Computed values

| Formula | Symmetry | Functional | Remark | Result |
|---|---|---|---|---|
| PtS6Sn2 | R-3 | HSE06+D3 | - | cell volume V (hexagonal axes) 594.7 Å³; number of formula units Z 3 |
| B2C2Y | P4/mbm | PET-OMAD-S (machine-learned potential) | - | cell volume V 99.58 Å³; number of formula units Z 2 |
| MgSe (magnesium selenide) | Cmc2_1 | DFT (PBEsol) | - | cell volume V (Z = 4) 209.2 Å³ |
| Pb2InNbO6 (PIN) | P4/mmm | MACE-MPA-0 (machine-learned potential) | - | cell volume V 144.1 Å³; number of atoms in the cell 10; volume per atom 14.41 Å³ |
| N2TaW | Pmm2 | DFT (PBE) | - | cell volume V (4 atoms) 42.43 Å³ |
| Ga2GeTe | I-42d | HSE06+D3 | - | cell volume V 409.4 Å³; number of formula units Z 4; volume per atom 25.59 Å³ |
| MnNi2Sb | P4/mmm | r2SCAN meta-GGA | - | cell volume V (4 atoms) 55.06 Å³; volume per atom 13.77 Å³ |
| HgAlW2O8 | C2/c | DFT (PBEsol) | - | cell volume V 551.0 Å³; number of formula units Z 4 |
| CsI2In | C2/c | DFT (PBEsol) | - | cell volume V (16 atoms) 779.7 Å³ |
| H2PRb2 | Imm2 | r2SCAN meta-GGA | - | cell volume V 554.0 Å³; number of formula units Z 4 |
| fcc elemental iron | - | EAM (force field) | not the ground state | cell volume V 48.96 Å³; number of atoms in the cell 4; volume per atom 12.24 Å³ |
| AlCu4Ga3O8 | P-3m1 | DFT (PBE) | - | cell volume V (16 atoms) 178.1 Å³ |
| Cu2O8SSe | Amm2 | DFT (PBE) | - | cell volume V (Z = 2) 293.3 Å³; volume per atom 12.22 Å³ |
| LiNiO2 (lithium nickelate) | P2_1/c | r2SCAN meta-GGA | - | cell volume V 66.69 Å³; number of formula units Z 2 |
| Si2C6H18S | C2/c | r2SCAN meta-GGA | - | cell volume V (Z = 4) 1180 Å³ |
| Cu2Cr3NbS8 | R-3m | r²SCAN+rVV10 | - | cell volume V (hexagonal axes, Z = 3) 729.2 Å³ |
| GeHg2O5Sn | P3m1 | r²SCAN+D3(BJ) | - | cell volume V 130.6 Å³; number of atoms in the cell 9; volume per atom 14.51 Å³ |
| CsRb2TlCl4 | P2/m | r²SCAN+rVV10 | - | cell volume V (8 atoms) 286.9 Å³ |
| CoNiTi2 | Amm2 | DFT (PBEsol) | - | cell volume V (Z = 4) 207.3 Å³ |
| AgAlGeSe4 | I-4 | r²SCAN+rVV10 | - | cell volume V (Z = 2) 347.9 Å³ |
| PbZn3STe3 | R3m | DFT-LDA | - | cell volume V (hexagonal axes, Z = 3) 673.1 Å³ |
| CSnTa2 | R-3m | MACE-MPA-0 (machine-learned potential) | - | cell volume V (hexagonal axes) 195.1 Å³; number of atoms in the cell 12 |
| As4Hf2Ni2Pd2Ti | Pm | r2SCAN meta-GGA | - | cell volume V 179.7 Å³; number of formula units Z 1; volume per atom 16.34 Å³ |
| Ge2InScTe5 | P-3m1 | rev-vdW-DF2 | - | cell volume V 524.0 Å³; number of formula units Z 2 |